DFT results

Q: What does DFT-r2SCAN give for IrMn2Mo (space group Imm2, No. 44)?
A: The magnetic moment is 0.00 μB/formula unit.

Q: What does DFT-r2SCAN give for CuUPN (space group P4/nmm, No. 129)?
A: The total spin moment is 1.06 μB per formula unit.

Q: What does r2SCAN+rVV10 give for GaInTe2 (space group Pbca, No. 61)?
A: The magnetic moment is 0.00 μB per formula unit.

Task: estimate the DFT-r2SCAN result for AgY2O4 (space group I4/mmm, No. 139).
Answer: total magnetic moment per formula unit 0.00 μB

Q: What does DFT-r2SCAN give for CrMo2 (space group P-3m1, No. 164)?
A: The net moment is 0.00 μB/formula unit.

Task: estimate the DFT-PBEsol result for ZrTi3CrN5 (space group I4mm, No. 107) (remark: another spin order may be lower).
Answer: total spin moment 2.37 μB/formula unit

Task: estimate the DFT-PBEsol result for TiMo3Co8 (space group P-4m2) (remark: doubtful; another spin order may be lower).
Answer: magnetic moment 3.57 μB/formula unit

Q: What does RPBE give for V6BaO11 (space group P63/mmc, No. 194)?
A: The total spin moment is 10.00 μB/formula unit.

Task: estimate the DFT-PBE result for RuZrCaSrO6 (space group I-4, No. 82) (remark: another spin order may be lower).
Answer: magnetic moment 2.00 μB per formula unit

Task: estimate the DFT-r2SCAN result for Mn4Li6Sb5 (space group I-4, No. 82).
Answer: total spin moment per formula unit 19.00 μB

Task: estimate the DFT-HSE06 result for MoCrN2 (space group Cm, No. 8).
Answer: magnetic moment per formula unit 0.00 μB

Task: estimate the DFT-r2SCAN result for Np2Cs2O7 (space group C2/m, No. 12).
Answer: total spin moment per formula unit 0.00 μB

Task: estimate the DFT (LDA) result for Hg3Ag (space group P-6m2, No. 187).
Answer: total spin moment 0.00 μB per formula unit

Q: What does DFT-r2SCAN give for Ag2RuTaO6 (space group P21/c)?
A: The total spin moment per formula unit is 0.00 μB.

Q: What does revTPSS give for pyrite-type cobalt diselenide?
A: The magnetic moment is 0.92 μB/formula unit.

Q: What does r2SCAN+rVV10 give for lead bismuth oxyiodide (space group I4mm, No. 107)?
A: The total magnetic moment is 0.00 μB per formula unit.